Computed values

BaSr3Ti4O12 (P4/mmm), holes; HSE06 + spin-orbit coupling; highest power factor over relaxation time (300 K) 28 ×10¹⁰ W/(m K² s); highest power factor over relaxation time (600 K) 56 ×10¹⁰ W/(m K² s); highest power factor over relaxation time (900 K) 80 ×10¹⁰ W/(m K² s)
copper iridium oxide CuIrO$_{3}$ (P$\bar{1}$, no. 2); r²SCAN; largest atomic moment 0.48 μB; magnetisation 0.00 T; size of the spin polarisation at Fermi level 0.00 %; lead of parallel spins over the best other order -33 meV per magnetic atom
beta-arsenic(III) telluride (R$\bar{3}$m, no. 166), -1.6% isotropic strain within the (0001) plane; PET-OMAD-S+D3(BJ) (machine-learned potential); lowest optical phonon at the zone centre (negative if imaginary) 68.10 cm⁻¹
Re(0001) on WC-ended W2C(110) (ζ-Fe2N structure); r2SCAN+rVV10; work of separation 5.23 J/m²; work of adhesion (at most twice the metal's surface energy) 5.23 J/m²; contact angle 51 degrees; spacing 1.41 Å
TlPu(AsO$_{4}$)$_{2}$ (C2/m, no. 12); HSE06; theoretical band gap 1.93 eV
lanthanum heptatantalate (P$\bar{6}$c2, no. 188); an independent-particle absorption spectrum (r2SCAN, shifted to HSE06's gap); theoretical height of the onset of absorption above the band gap 0.27 eV; birefringence at 589 nm 0.076; refractive index at 589 nm 2.22
FeRh$_{2}$Pt intermetallic (I$\bar{4}$m2, no. 119); r²SCAN; elastic constant (C11) 335 GPa; elastic constant (C12) 217 GPa; elastic constant (C13) 178 GPa; elastic constant (C33) 345 GPa; elastic constant (C44) 143 GPa; elastic constant (C66) 154 GPa
Li$_{2}$C$_{6}$H$_{4}$O$_{8}$S$_{2}$·2H$_{2}$O (P$\bar{1}$, no. 2); r2SCAN+rVV10; elastic constant (C11) 44.5 GPa; elastic constant (C12) 23.7 GPa; elastic constant (C13) 22.9 GPa; elastic constant (C22) 45.1 GPa; elastic constant (C23) 13.5 GPa; elastic constant (C33) 82.1 GPa
sodium hexafluoroarsenate(V) (Fm$\bar{3}$m, no. 225); r²SCAN; electron effective mass 0.90 m_e
YbMgGa$_{4}$ intermetallic (P$\bar{6}$m2, no. 187); r²SCAN; plasma frequency 3.10 eV; rms Fermi velocity 5.53 ×10⁵ m/s; resistivity times mean free path 30.7 ×10⁻¹⁶ Ω m²; lowest plasma frequency 2.17 eV; highest plasma frequency 3.48 eV; resistivity times mean free path along best axis 25.1 ×10⁻¹⁶ Ω m²
yttrium rhodium zinc silicide YRhZnSi$_{2}$ (I$\bar{4}$m2, no. 119); r²SCAN; mean Bader charge (Y) 1.70 e; mean Bader charge (Rh) -1.07 e; mean Bader charge (Zn) 0.18 e; mean Bader charge (Si) -0.40 e
gadolinium indium oxide Gd$_{3}$InO$_{6}$ (R$\bar{3}$, no. 148), (0001) slab; r²SCAN (remark: may be polar); surface energy 1.36 J/m2